DFT results

r2SCAN+D3(BJ) run on TaTe3 [P2_1/m], two-dimensional (2D) nanosheet, 1-layer-thick film finished: cleavage energy = 0.46 J/m2
r2SCAN+D3(BJ) run on LiScI4 [C2/m], two-dimensional (2D) nanosheet, 4-layer-thick film finished: cleavage energy = 0.21 J/m2
SevenNet-0+D3(BJ) (machine-learned potential) run on Hf2ZrSn2S10 [Cm], two-dimensional (2D) nanosheet, 1-layer-thick film finished: cleavage energy = 0.36 J/m2
r2SCAN+D3(BJ) run on 1T-TaTe2 [P-3m1], two-dimensional (2D) nanosheet, 1-layer-thick film finished: cleavage energy = 0.45 J/m2
r2SCAN+D3(BJ) run on tolbachite (CuCl2) [C2/m], two-dimensional (2D) nanosheet, 3-layer-thick film finished: cleavage energy = 0.23 J/m2
HSE06+D3 run on CdAt2 [R-3m], two-dimensional (2D) nanosheet, 2-layer-thick film finished: cleavage energy = 0.16 J/m2
rVV10 run on BiSbSe2Te [P21/m], sheet, 1 layer finished: cleavage energy = 0.43 J/m2
DFT-LDA run on As2Se3 [P-3m1], two-dimensional (2D) nanosheet, 2-layer-thick film finished: cleavage energy = 0.21 J/m2
rVV10 run on Li2PtBr6 [P-31m], sheet, 1 layer finished: cleavage energy = 0.23 J/m2
r2SCAN+D3(BJ) run on Hf3Zr2S9Te [Cm], two-dimensional (2D) nanosheet, 1-layer-thick film finished: cleavage energy = 0.30 J/m2
HSE06+D3 run on MgI2 [P3m1], two-dimensional (2D) nanosheet, 2-layer-thick film finished: cleavage energy = 0.14 J/m2
r2SCAN+D3(BJ) run on V2CdBr6 [C2/m], two-dimensional (2D) nanosheet, 2-layer-thick film (remark: not the ground state) finished: cleavage energy = 0.23 J/m2
rVV10 run on GaSF [Pnnm], two-dimensional (2D) nanosheet, 1-layer-thick film finished: cleavage energy = 0.43 J/m2
rVV10 run on hexagonal W2N3, two-dimensional (2D) nanosheet, 1-layer-thick film finished: cleavage energy = 0.61 J/m2
SevenNet-l3i5+D3(BJ) (machine-learned potential) run on MgS2C2O6F6 [R-3], two-dimensional (2D) nanosheet, 1-layer-thick film finished: cleavage energy = 0.13 J/m2
HSE06+D3 run on In2Te3 [C2/m], sheet, 2 layers finished: cleavage energy = 0.18 J/m2
r2SCAN+rVV10 run on GeSb2Te4 [Pbam], two-dimensional (2D) nanosheet, 1-layer-thick film finished: cleavage energy = 0.37 J/m2
HSE06+D3 run on SnPt2S2Se4 [C2/m], two-dimensional (2D) nanosheet, 1-layer-thick film finished: cleavage energy = 0.28 J/m2
rVV10 run on ScHCl [R-3m], two-dimensional (2D) nanosheet, 2-layer-thick film finished: cleavage energy = 0.32 J/m2
PET-OMAD-S+D3(BJ) (machine-learned potential) run on VPO5 [P4/nmm], two-dimensional (2D) nanosheet, 1-layer-thick film finished: cleavage energy = 0.43 J/m2
r2SCAN+D3(BJ) run on Zr3TaSe7Te [Cm], two-dimensional (2D) nanosheet, 1-layer-thick film finished: cleavage energy = 0.37 J/m2
HSE06+D3 run on Hf2SSe3 [P2/m], two-dimensional (2D) nanosheet, 2-layer-thick film finished: cleavage energy = 0.25 J/m2
r2SCAN+D3(BJ) run on WSTe [Pm], two-dimensional (2D) nanosheet, 1-layer-thick film finished: cleavage energy = 0.45 J/m2
rev-vdW-DF2 run on Pt2S3Se [P21/m], sheet, 1 layer finished: cleavage energy = 0.35 J/m2